First-principles data

Ga2Al2BSb5 (space group R3m) was studied in MS2, where its density of states N(E) averaged over approximately EF ± 0.2 eV equals 0.031 states/eV per atom.
Na3TeF (space group Pm-3m, no. 221) (+1.5% (001) biaxial strain) was studied in r²SCAN, where its mh* (harmonic average over directions) equals 0.813 m_0, its strain energy per atom equals 2.638 meV per atom and its direction-averaged in-plane stress σip (positive for tension) equals 1.111 GPa.
Within MACE-MPA-0 (machine-learned potential), Ti3HfAl8 (space group P3m1) is found to have a min. optical phonon freq. at Γ (imag. as negative) of 96.33 cm-1.
Within GGA-PBEsol, TiCu2Al (space group Fm-3m) (-2.4% biaxial strain in the (111) plane) is found to have a computed energy gap of 0.0 eV.
C2H12F6N2O6P2U2 (space group P-1, no. 2) was studied in r2SCAN+rVV10 and HSE06, where its ion-clamped dielectric constant equals 2.67, its ε_ionic equals 5.99, its refractive index equals 1.64, its optical birefringence equals 0.077, its below-gap reflectance equals 0.058 and its electronic polarisability equals 26.8 Å³ per formula unit.
Within r²SCAN, Mg2PdO4 (space group Cmmm) (at 300 K) is found to have a frequency at which the normalised accumulated lattice thermal conductivity for 100 nm crystallites reaches 50% of 173 cm-1 and a frequency at which the normalised accumulated lattice thermal conductivity for 100 nm crystallites reaches 90% of 354 cm-1.
MgCu2(111) (Fd-3m) grown on NiSi2(111) (Fm-3m) was studied in r2SCAN+rVV10, where its work of separation per unit area equals 2.69 J m-2, its d_min (film–substrate) equals 2.22 angstrom and its contact potential difference Φ(MgCu2) − Φ(NiSi2) equals -0.17 eV.
Within r²SCAN, ordered MnAl0.5In0.5 (space group P4/mmm, no. 123) is found to have a polycrystalline longitudinal sound velocity of 4.926 km s⁻¹, a polycrystalline transverse sound velocity of 2.952 km s⁻¹ and an elastic Debye temperature θD of 384.8 K.